DFT results

With r²SCAN + spin-orbit coupling, we obtain for gamma′-Fe3PtN a magnetization due to electron spin of 1.80 T. As measured, it has a saturation moment per atom of 1.58 μB (fcc). With r²SCAN + spin-orbit coupling, we obtain for CrTiWO6 in P4_2nm a magnetization due to electron spin of 0.49 T. With r²SCAN + spin-orbit coupling, we obtain for CoIr7 in Fm-3m a magnetization due to electron spin of 0.38 T. Calculations on FeCoIrGa in F-43m with r²SCAN + spin-orbit coupling yield a magnetization due to electron spin of 1.14 T.